First-principles data

* LiBaSbSe3 in Pbam: r2SCAN+rVV10 principal EFG component V_zz at the Li site 0.07 ×10²¹ V/m², lithium electric field gradient (EFG) asymmetry parameter 0.96, magnitude of C_Q(Li) 0.067 MHz, highest ν_NQR(Li) 0.039 MHz
* Rb-Ca-Eu-Bi compound Rb2CaEuBi2 in P-4m2: r2SCAN+rVV10 principal EFG component V_zz at the Bi site -15.5 ×10²¹ V/m², bismuth electric field gradient (EFG) asymmetry parameter 0.34, magnitude of C_Q(Bi) 158 MHz, highest ν_NQR(Bi) 26.2 MHz
* CaIrGe (calcium iridium germanide) in Pnma: r2SCAN principal EFG component V_zz at the Ca site -1.09 ×10²¹ V/m², calcium electric field gradient (EFG) asymmetry parameter 0.74, magnitude of C_Q(Ca) 1.07 MHz, highest ν_NQR(Ca) 0.216 MHz, principal EFG component V_zz at the Ge site 5.34 ×10²¹ V/m², germanium electric field gradient (EFG) asymmetry parameter 0.41
* La-Ni-Au compound LaNi2Au3 in Imm2: r2SCAN principal EFG component V_zz at the La site -2.13 ×10²¹ V/m², magnitude of C_Q(La) 10.6 MHz, highest ν_NQR(La) 2.25 MHz, principal EFG component V_zz at the Ni site -1.31 ×10²¹ V/m², nickel electric field gradient (EFG) asymmetry parameter 0.35
* V-W-Mo compound VWMo in C2/m: r2SCAN principal EFG component V_zz at the V site 0.32 ×10²¹ V/m², vanadium electric field gradient (EFG) asymmetry parameter 0.61, magnitude of C_Q(V) 0.396 MHz, highest ν_NQR(V) 0.082 MHz, principal EFG component V_zz at the W site -3.36 ×10²¹ V/m², tungsten electric field gradient (EFG) asymmetry parameter 0.49
* RbLiOsBr6 (rubidium lithium osmium bromide) in P312: r2SCAN+rVV10 principal EFG component V_zz at the Rb site -2.95 ×10²¹ V/m², rubidium electric field gradient (EFG) asymmetry parameter 0.00, magnitude of C_Q(Rb) 9.52 MHz, highest ν_NQR(Rb) 4.76 MHz, principal EFG component V_zz at the Li site 0.016 ×10²¹ V/m², lithium electric field gradient (EFG) asymmetry parameter 0.00
* La10Sn3P3 (lanthanum tin phosphide) in P-62m: r2SCAN principal EFG component V_zz at the Sn site 5.96 ×10²¹ V/m², tin electric field gradient (EFG) asymmetry parameter 0.16, principal EFG component V_zz at the P site 1.84 ×10²¹ V/m², phosphorus electric field gradient (EFG) asymmetry parameter 0.94
* HgVTeO6 in C2/c: r2SCAN principal EFG component V_zz at the V site 4.44 ×10²¹ V/m², vanadium electric field gradient (EFG) asymmetry parameter 0.51, magnitude of C_Q(V) 5.58 MHz, highest ν_NQR(V) 1.16 MHz, principal EFG component V_zz at the Te site 3.77 ×10²¹ V/m², tellurium electric field gradient (EFG) asymmetry parameter 0.81
* Ba-Rh-Zn-In compound BaRhZn2In in P4/mmm: r2SCAN principal EFG component V_zz at the Zn site -12.6 ×10²¹ V/m², zinc electric field gradient (EFG) asymmetry parameter 0.02, magnitude of C_Q(Zn) 37.0 MHz, highest ν_NQR(Zn) 11.1 MHz, principal EFG component V_zz at the In site -31.5 ×10²¹ V/m², indium electric field gradient (EFG) asymmetry parameter 0.00
* Ca-Au-Zn compound CaAu6Zn3 in P1: r2SCAN principal EFG component V_zz at the Ca site 1.49 ×10²¹ V/m², calcium electric field gradient (EFG) asymmetry parameter 0.11, magnitude of C_Q(Ca) 1.47 MHz, highest ν_NQR(Ca) 0.314 MHz
* DyRu2SiC in Cmcm: r2SCAN principal EFG component V_zz at the Ru site -8.37 ×10²¹ V/m², ruthenium electric field gradient (EFG) asymmetry parameter 0.50, magnitude of C_Q(Ru) 93.1 MHz, highest ν_NQR(Ru) 26.8 MHz, principal EFG component V_zz at the Si site 1.84 ×10²¹ V/m², silicon electric field gradient (EFG) asymmetry parameter 0.33
* Hf-Pd-Au compound HfPd4Au5 in P-1: r2SCAN principal EFG component V_zz at the Hf site 5.80 ×10²¹ V/m², magnitude of C_Q(Hf) 472 MHz, highest ν_NQR(Hf) 100 MHz
* La-Pt-In compound LaPt2In7 in I4/mmm: r2SCAN principal EFG component V_zz at the La site 1.75 ×10²¹ V/m², lanthanum electric field gradient (EFG) asymmetry parameter 0.00, magnitude of C_Q(La) 8.69 MHz, highest ν_NQR(La) 1.86 MHz
* Y2Pd6Si in R-3m: r2SCAN principal EFG component V_zz at the Y site 1.33 ×10²¹ V/m², yttrium electric field gradient (EFG) asymmetry parameter 0.00, principal EFG component V_zz at the Pd site -8.08 ×10²¹ V/m², palladium electric field gradient (EFG) asymmetry parameter 0.67, magnitude of C_Q(Pd) 129 MHz, highest ν_NQR(Pd) 36.0 MHz
* Ti-Al compound TiAl5 in P6322: r2SCAN principal EFG component V_zz at the Ti site 1.38 ×10²¹ V/m², titanium electric field gradient (EFG) asymmetry parameter 0.00, magnitude of C_Q(Ti) 8.27 MHz, highest ν_NQR(Ti) 1.77 MHz
* MgNb5Ru6 in Immm: r2SCAN principal EFG component V_zz at the Mg site -0.20 ×10²¹ V/m², magnesium electric field gradient (EFG) asymmetry parameter 0.95, magnitude of C_Q(Mg) 0.971 MHz, highest ν_NQR(Mg) 0.259 MHz
* Ni-Cu-Ga compound Ni2CuGa in Pmmn: r2SCAN principal EFG component V_zz at the Ni site 0.62 ×10²¹ V/m², nickel electric field gradient (EFG) asymmetry parameter 0.61, magnitude of C_Q(Ni) 2.43 MHz, highest ν_NQR(Ni) 1.29 MHz, principal EFG component V_zz at the Cu site 0.67 ×10²¹ V/m², copper electric field gradient (EFG) asymmetry parameter 0.21
* YNiSb (yttrium nickel antimonide) in P63/mmc: r2SCAN principal EFG component V_zz at the Sb site 0.97 ×10²¹ V/m², antimony electric field gradient (EFG) asymmetry parameter 0.00, magnitude of C_Q(Sb) 12.7 MHz, highest ν_NQR(Sb) 3.81 MHz
* La6Au2CN in P21/c: r2SCAN principal EFG component V_zz at the C site -0.37 ×10²¹ V/m², carbon electric field gradient (EFG) asymmetry parameter 0.70, principal EFG component V_zz at the N site -0.64 ×10²¹ V/m², nitrogen electric field gradient (EFG) asymmetry parameter 0.22, magnitude of C_Q(N) 0.317 MHz, highest ν_NQR(N) 0.255 MHz
* Sc-Cu-Zn compound Sc4Cu3Zn in Pmmm: r2SCAN principal EFG component V_zz at the Zn site 0.11 ×10²¹ V/m², zinc electric field gradient (EFG) asymmetry parameter 0.82, magnitude of C_Q(Zn) 0.324 MHz, highest ν_NQR(Zn) 0.088 MHz
* Nb3Al3C (niobium aluminum carbide) in Fd-3m: r2SCAN principal EFG component V_zz at the Nb site -13.7 ×10²¹ V/m², niobium electric field gradient (EFG) asymmetry parameter 0.04, magnitude of C_Q(Nb) 106 MHz, highest ν_NQR(Nb) 17.6 MHz, principal EFG component V_zz at the C site -0.25 ×10²¹ V/m², carbon electric field gradient (EFG) asymmetry parameter 0.00
* RbZn(SO4)Cl in P21/c: r2SCAN principal EFG component V_zz at the Cl site 12.3 ×10²¹ V/m², chlorine electric field gradient (EFG) asymmetry parameter 0.04, magnitude of C_Q(Cl) 24.4 MHz, highest ν_NQR(Cl) 12.2 MHz
* Ba6Sn2Ge (barium tin germanide) in P-62m: r2SCAN principal EFG component V_zz at the Sn site 5.01 ×10²¹ V/m², tin electric field gradient (EFG) asymmetry parameter 0.00, principal EFG component V_zz at the Ge site -6.61 ×10²¹ V/m², germanium electric field gradient (EFG) asymmetry parameter 0.00, magnitude of C_Q(Ge) 31.3 MHz, highest ν_NQR(Ge) 5.22 MHz
* Ca-Y-Ni compound CaYNi4 in F-43m: r2SCAN principal EFG component V_zz at the Ca site 0.00 ×10²¹ V/m², principal EFG component V_zz at the Y site 0.00 ×10²¹ V/m², principal EFG component V_zz at the Ni site -2.72 ×10²¹ V/m², nickel electric field gradient (EFG) asymmetry parameter 0.00, magnitude of C_Q(Ni) 10.7 MHz, highest ν_NQR(Ni) 5.33 MHz
* Y6PSe3S2 in C2/m: r2SCAN principal EFG component V_zz at the P site -0.05 ×10²¹ V/m², phosphorus electric field gradient (EFG) asymmetry parameter 0.87, principal EFG component V_zz at the S site 0.09 ×10²¹ V/m², sulfur electric field gradient (EFG) asymmetry parameter 0.56, magnitude of C_Q(S) 0.158 MHz, highest ν_NQR(S) 0.083 MHz
* Y2RuAlC (yttrium ruthenium aluminum carbide) in P4/mmm: r2SCAN principal EFG component V_zz at the Al site -1.23 ×10²¹ V/m², aluminum electric field gradient (EFG) asymmetry parameter 0.00, magnitude of C_Q(Al) 4.34 MHz, highest ν_NQR(Al) 1.30 MHz, principal EFG component V_zz at the C site -3.25 ×10²¹ V/m², carbon electric field gradient (EFG) asymmetry parameter 0.00
* Y3Pt4Ge2 (yttrium platinum germanide) in C2/m: r2SCAN principal EFG component V_zz at the Ge site 12.8 ×10²¹ V/m², germanium electric field gradient (EFG) asymmetry parameter 0.24, magnitude of C_Q(Ge) 60.6 MHz, highest ν_NQR(Ge) 10.0 MHz
* ZnFeGe2O6 in C2/c: r2SCAN+U principal EFG component V_zz at the Zn site -7.65 ×10²¹ V/m², zinc electric field gradient (EFG) asymmetry parameter 0.16, magnitude of C_Q(Zn) 22.6 MHz, highest ν_NQR(Zn) 6.73 MHz, principal EFG component V_zz at the Fe site 19.1 ×10²¹ V/m², iron electric field gradient (EFG) asymmetry parameter 0.20
* MnNiZn2 in I4/mmm: r2SCAN principal EFG component V_zz at the Mn site 5.15 ×10²¹ V/m², manganese electric field gradient (EFG) asymmetry parameter 0.00, magnitude of C_Q(Mn) 41.1 MHz, highest ν_NQR(Mn) 12.3 MHz, principal EFG component V_zz at the Ni site 4.29 ×10²¹ V/m², nickel electric field gradient (EFG) asymmetry parameter 0.00
* Zr2NbGe2 in P4/mbm: r2SCAN principal EFG component V_zz at the Zr site -3.24 ×10²¹ V/m², zirconium electric field gradient (EFG) asymmetry parameter 0.74, magnitude of C_Q(Zr) 13.8 MHz, highest ν_NQR(Zr) 3.81 MHz, principal EFG component V_zz at the Nb site 0.67 ×10²¹ V/m², niobium electric field gradient (EFG) asymmetry parameter 0.00
* Hf3Pd12Ag in P4/mmm: r2SCAN principal EFG component V_zz at the Ag site 1.52 ×10²¹ V/m², silver electric field gradient (EFG) asymmetry parameter 0.00
* Sr2RuIrO6 (strontium ruthenium iridium oxide) in R-3: r2SCAN principal EFG component V_zz at the O site 12.0 ×10²¹ V/m², oxygen electric field gradient (EFG) asymmetry parameter 0.02, magnitude of C_Q(O) 7.43 MHz, highest ν_NQR(O) 2.23 MHz